First-principles data

FeOSe [P2<sub>1</sub>/c] by r2SCAN shifted to the HSE06 gap -> calculated excess of the optical onset over the energy gap 0.06 eV, E<sub>onset</sub> (direct absorption, α = 10/μm) 1.42 eV, direct absorption coefficient at 589 nm 39 per μm, ideal PCE at 0.5 μm absorber thickness (direct transitions only) 31.1 %